At the MS-B86bl level, the Cd_In defect (next to 4 As) in As2Ga2In3Sb3 (F222, No. 22) (1 in 9) shows a calculated gap between filled and empty levels of 0.000 eV.
According to PBEsol+D3(BJ), the Ga_Sn defect (site 1 of 2) in PtS3Se3Sn2 (P3m1, No. 156) (12.5% Ga) (remark: doubtful: it relaxed to a cell whose proportions differ from the given one's by over 8%) has a calculated gap between filled and empty levels of 0.000 eV.
At the DFT-HSE06 level, the neutral V_Ge defect (next to 2 Si and 2 Sn) in Ge2Si5Sn5 (P1, No. 1) (24-atom cell) shows a calculated gap between filled and empty levels of 0.000 eV.
According to DFT-HSE06, a neutral Au vacancy in RbAu3Si (R3) (35-atom cell) has a calculated gap between filled and empty levels of 0.000 eV.
According to DFT-HSE06, a neutral F interstitial in Si7CGe6 (R3) (28-atom cell) has a calculated gap between filled and empty levels of 0.000 eV.
According to DFT-r2SCAN, the Bi_Te defect (site 3 of 7) in HgSeTe7Zn7 (Pm, No. 6) (1 in 14) has a calculated gap between filled and empty levels of 0.000 eV.
At the DFT (LDA) level, Bi substituting for Sb in NaHgPbSb (F-43m) (1 in 8) shows a calculated gap between filled and empty levels of 0.000 eV.
According to DFT (LDA), the neutral O_i defect in GaInSTe (P-6m2, No. 187) (32-atom cell) has a calculated gap between filled and empty levels of 0.000 eV.
According to evGW0@r2SCAN, a neutral Se vacancy (site 1 of 2) in Cu2ZnSiSSe3 (P1) (40-atom cell) has a calculated gap between filled and empty levels of 0.960 eV.